DFT results

- ScRhAl (Imma): r2SCAN 3d-projected local density of states at the Fermi level per eV per scandium atom 0.79, 4d-projected local density of states at the Fermi level per eV per rhodium atom 0.46, 3p-projected local density of states at the Fermi level per eV per aluminum atom 0.41
- monoclinic Sr2ZrIrO6 (strontium zirconium iridium oxide) (P2_1/c): r2SCAN 4d-projected local density of states at the Fermi level per eV per strontium atom 0.045, 4d-projected local density of states at the Fermi level per eV per zirconium atom 0.040, 5d-projected local density of states at the Fermi level per eV per iridium atom 2.12, 2p-projected local density of states at the Fermi level per eV per oxygen atom 0.22
- TiV$_{6}$Cr$_{2}$ (C2/m): r2SCAN 3d-projected local density of states at the Fermi level per eV per titanium atom 1.07, 3d-projected local density of states at the Fermi level per eV per vanadium atom 1.13, 3d-projected local density of states at the Fermi level per eV per chromium atom 0.88
- YNbC$_{2}$ (Pnma): r2SCAN 4d-projected local density of states at the Fermi level per eV per yttrium atom 0.27, 4d-projected local density of states at the Fermi level per eV per niobium atom 0.38, 2p-projected local density of states at the Fermi level per eV per carbon atom 0.18
- SrCuSi$_{2}$ (P2$_{1}$/m): r2SCAN 4d-projected local density of states at the Fermi level per eV per strontium atom 0.25, 3d-projected local density of states at the Fermi level per eV per copper atom 0.10, 3p-projected local density of states at the Fermi level per eV per silicon atom 0.27
- TaNbCAs (P$\bar{6}$m2): r2SCAN 5d-projected local density of states at the Fermi level per eV per tantalum atom 0.44, 4d-projected local density of states at the Fermi level per eV per niobium atom 0.53, 2p-projected local density of states at the Fermi level per eV per carbon atom 0.076, 4s-projected local density of states at the Fermi level per eV per arsenic atom 0.014, 4p-projected local density of states at the Fermi level per eV per arsenic atom 0.15
- HfFe4Zn8 (I4/mmm): r2SCAN 5d-projected local density of states at the Fermi level per eV per hafnium atom 1.05, 3d-projected local density of states at the Fermi level per eV per iron atom 1.08, 3d-projected local density of states at the Fermi level per eV per zinc atom 0.018
- Ni2CuGa2 (P4/mbm): r2SCAN 3d-projected local density of states at the Fermi level per eV per nickel atom 0.60, 3d-projected local density of states at the Fermi level per eV per copper atom 0.093, 4s-projected local density of states at the Fermi level per eV per gallium atom 0.030, 4p-projected local density of states at the Fermi level per eV per gallium atom 0.27
- MnRhIr6 (P4/mmm): r2SCAN 3d-projected local density of states at the Fermi level per eV per manganese atom 0.70, 4d-projected local density of states at the Fermi level per eV per rhodium atom 1.10, 5d-projected local density of states at the Fermi level per eV per iridium atom 0.96
- NiNSe (P2$_{1}$/c): r2SCAN+rVV10 3d-projected local density of states at the Fermi level per eV per nickel atom 0.71, 2p-projected local density of states at the Fermi level per eV per nitrogen atom 0.011, 4p-projected local density of states at the Fermi level per eV per selenium atom 0.46
- Ti$_{2}$FeAl$_{2}$ (I4$_{1}$/amd): r2SCAN 3d-projected local density of states at the Fermi level per eV per titanium atom 0.29, 3d-projected local density of states at the Fermi level per eV per iron atom 0.24, 3p-projected local density of states at the Fermi level per eV per aluminum atom 0.056
- LaYGa$_{4}$ (I$\bar{4}$m2): r2SCAN 5d-projected local density of states at the Fermi level per eV per lanthanum atom 0.87, 4f-projected local density of states at the Fermi level per eV per lanthanum atom 0.073, 4d-projected local density of states at the Fermi level per eV per yttrium atom 0.83, 4s-projected local density of states at the Fermi level per eV per gallium atom 0.013, 4p-projected local density of states at the Fermi level per eV per gallium atom 0.28
- ScCoAl (Pnma): r2SCAN 3d-projected local density of states at the Fermi level per eV per scandium atom 0.44, 3d-projected local density of states at the Fermi level per eV per cobalt atom 0.52, 3p-projected local density of states at the Fermi level per eV per aluminum atom 0.31
- In$_{7}$Sn$_{5}$Bi (Cm): r2SCAN 5s-projected local density of states at the Fermi level per eV per indium atom 0.11, 5p-projected local density of states at the Fermi level per eV per indium atom 0.28, 5s-projected local density of states at the Fermi level per eV per tin atom 0.071, 5p-projected local density of states at the Fermi level per eV per tin atom 0.38, 6s-projected local density of states at the Fermi level per eV per bismuth atom 0.035, 6p-projected local density of states at the Fermi level per eV per bismuth atom 0.50
- SrIn$_{2}$Al$_{2}$ (I4/mmm): r2SCAN 4d-projected local density of states at the Fermi level per eV per strontium atom 0.13, 5s-projected local density of states at the Fermi level per eV per indium atom 0.063, 5p-projected local density of states at the Fermi level per eV per indium atom 0.12, 3p-projected local density of states at the Fermi level per eV per aluminum atom 0.18
- VIrGe (P$\bar{6}$m2): r2SCAN 3d-projected local density of states at the Fermi level per eV per vanadium atom 1.14, 5d-projected local density of states at the Fermi level per eV per iridium atom 0.32, 4s-projected local density of states at the Fermi level per eV per germanium atom 0.014, 4p-projected local density of states at the Fermi level per eV per germanium atom 0.16
- La$_{2}$AgAu (Pm): r2SCAN 5d-projected local density of states at the Fermi level per eV per lanthanum atom 0.90, 4f-projected local density of states at the Fermi level per eV per lanthanum atom 0.098, 4d-projected local density of states at the Fermi level per eV per silver atom 0.036, 5d-projected local density of states at the Fermi level per eV per gold atom 0.044
- Zr6ZnGa (P4/mmm): r2SCAN 4d-projected local density of states at the Fermi level per eV per zirconium atom 1.03, 3d-projected local density of states at the Fermi level per eV per zinc atom 0.018, 4s-projected local density of states at the Fermi level per eV per gallium atom 0.013, 4p-projected local density of states at the Fermi level per eV per gallium atom 0.15
- Fe$_{5}$RhIr$_{2}$ (I4/mmm): r2SCAN 3d-projected local density of states at the Fermi level per eV per iron atom 0.30, 4d-projected local density of states at the Fermi level per eV per rhodium atom 0.16, 5d-projected local density of states at the Fermi level per eV per iridium atom 0.14
- Sr$_{3}$Pt$_{4}$Ge$_{2}$ (C2/m): r2SCAN 4d-projected local density of states at the Fermi level per eV per strontium atom 0.26, 5d-projected local density of states at the Fermi level per eV per platinum atom 0.25, 4s-projected local density of states at the Fermi level per eV per germanium atom 0.056, 4p-projected local density of states at the Fermi level per eV per germanium atom 0.46
- MgPdZn$_{2}$ (I4/mmm): r2SCAN 4d-projected local density of states at the Fermi level per eV per palladium atom 0.10, 3d-projected local density of states at the Fermi level per eV per zinc atom 0.004
- Ag$_{5}$Se (P$\bar{6}$2m): r2SCAN 4d-projected local density of states at the Fermi level per eV per silver atom 0.028, 4p-projected local density of states at the Fermi level per eV per selenium atom 0.25
- Pt$_{3}$B (Imm2): r2SCAN 5d-projected local density of states at the Fermi level per eV per platinum atom 0.40, 2p-projected local density of states at the Fermi level per eV per boron atom 0.16
- La$_{3}$Co$_{7}$Pd$_{2}$ (R$\bar{3}$m): r2SCAN 5d-projected local density of states at the Fermi level per eV per lanthanum atom 0.24, 4f-projected local density of states at the Fermi level per eV per lanthanum atom 0.040, 3d-projected local density of states at the Fermi level per eV per cobalt atom 0.29, 4d-projected local density of states at the Fermi level per eV per palladium atom 0.064